{"compound": "BaMgAlSn2", "space_group": "I-4m2", "method": "r2SCAN meta-GGA", "quadrupole coupling size (Mg) [MHz]": 1.75, "highest NQR line (Mg) [MHz]": 0.524, "field gradient Vzz (Al) [×10²¹ V/m²]": 0.29, "field gradient's asymmetry (Al)": 0.00, "quadrupole coupling size (Al) [MHz]": 1.03, "highest NQR line (Al) [MHz]": 0.308}
{"compound": "C8H24As6BiN2RbS12", "space_group": "R-3", "method": "r²SCAN+rVV10", "quadrupole coupling size (Bi) [MHz]": 30.3, "highest NQR line (Bi) [MHz]": 5.05, "field gradient Vzz (As) [×10²¹ V/m²]": -19.7, "field gradient's asymmetry (As)": 0.25, "quadrupole coupling size (As) [MHz]": 148, "highest NQR line (As) [MHz]": 74.9}
{"compound": "BaLaCuTe3", "space_group": "Cmcm", "method": "r²SCAN+rVV10", "quadrupole coupling size (La) [MHz]": 6.40, "highest NQR line (La) [MHz]": 1.25, "field gradient Vzz (Cu) [×10²¹ V/m²]": -1.02, "field gradient's asymmetry (Cu)": 0.21, "quadrupole coupling size (Cu) [MHz]": 5.44, "highest NQR line (Cu) [MHz]": 2.74}
{"compound": "NbCoIrGa", "space_group": "I-4m2", "method": "r2SCAN meta-GGA", "quadrupole coupling size (Co) [MHz]": 60.8, "highest NQR line (Co) [MHz]": 13.0, "field gradient Vzz (Ga) [×10²¹ V/m²]": 3.79, "field gradient's asymmetry (Ga)": 0.00, "quadrupole coupling size (Ga) [MHz]": 15.7, "highest NQR line (Ga) [MHz]": 7.83}
{"compound": "Ag2PbBiF8", "space_group": "P-1", "method": "r2SCAN meta-GGA", "quadrupole coupling size (Bi) [MHz]": 134, "highest NQR line (Bi) [MHz]": 22.1}
{"compound": "Cu2CoGa", "space_group": "P4/mmm", "method": "r2SCAN meta-GGA", "quadrupole coupling size (Co) [MHz]": 30.7, "highest NQR line (Co) [MHz]": 6.58, "field gradient Vzz (Ga) [×10²¹ V/m²]": 2.50, "field gradient's asymmetry (Ga)": 0.00, "quadrupole coupling size (Ga) [MHz]": 10.3, "highest NQR line (Ga) [MHz]": 5.16}
{"compound": "KSrCrCl6", "space_group": "P-31c", "method": "r²SCAN+U+rVV10", "quadrupole coupling size (Sr) [MHz]": 33.9, "highest NQR line (Sr) [MHz]": 5.65, "field gradient Vzz (Cr) [×10²¹ V/m²]": -0.172, "field gradient's asymmetry (Cr)": 0.00, "quadrupole coupling size (Cr) [MHz]": 0.625, "highest NQR line (Cr) [MHz]": 0.312}
{"compound": "CaSO3", "space_group": "P21/c", "method": "r2SCAN meta-GGA", "quadrupole coupling size (S) [MHz]": 35.1, "highest NQR line (S) [MHz]": 17.6}